Task: estimate the EAM (force field) result for CuPdTa (P-6m2).
Answer: frequency of the lowest Γ-point optical mode (negative values denote imaginary frequencies) -47.07 1/cm

Task: estimate the PBEsol result for TaPt2 (Immm) (+2.4% shear strain between [100] and [010]).
Answer: frequency of the lowest Γ-point optical mode (negative values denote imaginary frequencies) 107.0 1/cm